orthorhombic YTi2Pt2In3 (space group #38)
functional: r2SCAN meta-GGA
energy above the convex hull: 86 meV atom⁻¹
energy of cohesion: 4.70 eV/atom
electronic DOS g(EF): 0.39 per eV per atom
Sommerfeld parameter γ from the bare DOS at EF: 7.36 mJ/(mol K²)
density: 9.63 g/cm^3
formation enthalpy with spin-orbit coupling: -0.692 eV/atom

orthorhombic YFe2GaC (space group #63)
functional: r2SCAN meta-GGA
energy above the convex hull: 54 meV atom⁻¹
energy of cohesion: 5.08 eV/atom
electronic DOS g(EF): 0.42 per eV per atom
Sommerfeld parameter γ from the bare DOS at EF: 4.95 mJ/(mol K²)
density: 6.56 g/cm^3

hexagonal Sc3PtAu2In3 (space group #189)
functional: r2SCAN meta-GGA
energy above the convex hull: 0.0 meV atom⁻¹
energy of cohesion: 4.38 eV/atom
electronic DOS g(EF): 0.39 per eV per atom
Sommerfeld parameter γ from the bare DOS at EF: 8.37 mJ/(mol K²)
density: 9.83 g/cm^3
formation enthalpy with spin-orbit coupling: -0.869 eV/atom

orthorhombic La3Pd4Ga4 (space group #71)
functional: r2SCAN meta-GGA
energy above the convex hull: 0.0 meV atom⁻¹
energy of cohesion: 4.48 eV/atom
electronic DOS g(EF): 0.49 per eV per atom
Sommerfeld parameter γ from the bare DOS at EF: 12.8 mJ/(mol K²)
density: 8.24 g/cm^3

monoclinic Fr2Hg2F7 (space group #12)
functional: r2SCAN meta-GGA
energy above the convex hull: 19 meV atom⁻¹
electronic DOS g(EF): 0.29 per eV per atom
Sommerfeld parameter γ from the bare DOS at EF: 7.5 mJ/(mol K²)
density: 7.15 g/cm^3
formation enthalpy with spin-orbit coupling: -2.010 eV/atom

tetragonal TaMoIr2 (space group #139)
functional: r2SCAN meta-GGA
energy above the convex hull: 55 meV atom⁻¹
energy of cohesion: 7.45 eV/atom
electronic DOS g(EF): 0.69 per eV per atom
Sommerfeld parameter γ from the bare DOS at EF: 6.56 mJ/(mol K²)
density: 17.98 g/cm^3
formation enthalpy with spin-orbit coupling: -0.495 eV/atom

tetragonal Eu2H5 (space group #141)
functional: r2SCAN meta-GGA
energy above the convex hull: 0.0 meV atom⁻¹
energy of cohesion: 2.88 eV/atom
electronic DOS g(EF): 0.83 per eV per atom
Sommerfeld parameter γ from the bare DOS at EF: 13.65 mJ/(mol K²)
density: 6.33 g/cm^3

monoclinic ScHf3P4 (space group #13)
functional: r2SCAN meta-GGA
energy above the convex hull: 36 meV atom⁻¹
energy of cohesion: 6.06 eV/atom
electronic DOS g(EF): 0.35 per eV per atom
Sommerfeld parameter γ from the bare DOS at EF: 6.48 mJ/(mol K²)
density: 8.12 g/cm^3
formation enthalpy with spin-orbit coupling: -1.471 eV/atom